Calculated properties

We ran r²SCAN on high-temperature Ru2Ge3 and found that its cell volume V is 305.6 Å³ and its number of formula units Z is 4.
When PtAgBi6 in R-3 is calculated with GGA-PBEsol, the cell volume V (hexagonal axes, Z = 3) is 665.3 Å³.
When monoclinic RbBeCl3 in C2/m is calculated with r2SCAN+rVV10, the cell volume V is 499.0 Å³ and the number of formula units Z is 4.
When CrB-type calcium monosilicide in Cmcm is calculated with GGA-PBE, the cell volume V is 189.4 Å³ and the number of formula units Z is 4.
We ran GGA-PBEsol on AgAuCuGa2 in Fmm2 (remark: doubtful: it relaxed to a cell whose proportions differ from the given one's by over 8%) and found that its cell volume V (20 atoms) is 310.3 Å³.
When AgPtCu in P4/nmm is calculated with EAM (force field) (remark: doubtful: it relaxed to a cell whose proportions differ from the given one's by over 8%), the cell volume V is 85.07 Å³, the number of atoms in the cell is 6 and the volume per atom is 14.18 Å³.
When trigonal RbAgI2 in P-3m1 is calculated with GGA-PBE, the cell volume V is 155.0 Å³ and the number of formula units Z is 1.
When cubic Ni2CuSn in F-43m is calculated with LDA, the cell volume V (16 atoms) is 200.1 Å³ and the volume per atom is 12.50 Å³.
When monoclinic Sr3Al2As4 in C2/c is calculated with r²SCAN, the cell volume V is 972.0 Å³ and the number of formula units Z is 4.
We ran MACE-MPA-0 (machine-learned potential) on Ru2CuNi in P3m1 and found that its cell volume V is 51.34 Å³ and its number of formula units Z is 1.
When rhombohedral LaNb3O6 in R32 is calculated with r²SCAN, the cell volume V (hexagonal axes) is 408.6 Å³ and the number of formula units Z is 3.
We ran PET-OMat-S (machine-learned potential) on rhombohedral gallium(III) sulfide in R-3c and found that its cell volume V (hexagonal axes) is 563.1 Å³, its number of formula units Z is 6 and its volume per atom is 18.77 Å³.
When hexagonal HgGaS2 in P-6m2 is calculated with r2SCAN+D3(BJ)-ATM+SOC, the cell volume V (8 atoms) is 200.5 Å³ and the volume per atom is 25.07 Å³.
When Co2Ti3O8 in C2/m is calculated with r²SCAN, the cell volume V is 279.8 Å³ and the number of formula units Z is 2.
When Ca3Bi4 in Cmcm is calculated with r²SCAN, the cell volume V (28 atoms) is 908.6 Å³ and the volume per atom is 32.45 Å³.
We ran r²SCAN on rhombohedral HfNi3H4 in R3m and found that its cell volume V (hexagonal axes, Z = 15) is 957.6 Å³.
We ran r²SCAN on cubic MoReIrGe in F-43m and found that its cell volume V is 236.3 Å³ and its number of formula units Z is 4.
When rhombohedral Al5P3N2 in R3m is calculated with MACE-MPA-0 (machine-learned potential), the cell volume V (hexagonal axes) is 492.8 Å³, the number of atoms in the cell is 30 and the volume per atom is 16.43 Å³.
When tetragonal Au2In3Ag in P-4m2 is calculated with r²SCAN, the cell volume V (6 atoms) is 137.1 Å³.
We ran vdW-DF-C09 on cubic Ca2TiSnO6 in Fm-3m and found that its cell volume V is 494.2 Å³ and its number of atoms in the cell is 40.
We ran r²SCAN on Zn3H2Cl4 in Fdd2 and found that its cell volume V is 1777 Å³ and its number of formula units Z is 8.
We ran r²SCAN on monoclinic Cu2B2TeS3 in C2 and found that its cell volume V is 252.3 Å³, its number of formula units Z is 2 and its volume per atom is 15.77 Å³.
We ran r²SCAN on orthorhombic BaSr3Mn2Ti2O12 in Pmmm and found that its cell volume V (20 atoms) is 232.2 Å³.
We ran r2SCAN+SOC on orthorhombic K2PdClBr3 in Amm2 and found that its cell volume V is 458.0 Å³ and its number of atoms in the cell is 14.
When cubic Pd6Sn2B in Fm-3m is calculated with r²SCAN, the cell volume V is 553.0 Å³ and the number of formula units Z is 4.
When triclinic Ga2TaO5 in P1 is calculated with r²SCAN, the cell volume V is 741.8 Å³ and the number of formula units Z is 8.
When monoclinic Ca3YTe4 in C2/m is calculated with r²SCAN, the cell volume V (Z = 4) is 1002 Å³.
We ran LDA on cubic Cs2KMoBr6 in Fm-3m and found that its cell volume V is 1294 Å³ and its number of atoms in the cell is 40.
When monoclinic BiP2O6F in P21 is calculated with r2SCAN+rVV10, the cell volume V (20 atoms) is 285.8 Å³.
We ran r2SCAN+rVV10 on orthorhombic Rb6Pd3Br4Cl8 in Amm2 and found that its cell volume V is 1370 Å³ and its number of formula units Z is 2.
When orthorhombic KAuCO3 in Ibca is calculated with r²SCAN, the cell volume V (48 atoms) is 694.6 Å³.
We ran GGA-PBEsol on cubic AlGa3N4 in P-43m and found that its cell volume V is 89.10 Å³ and its number of formula units Z is 1.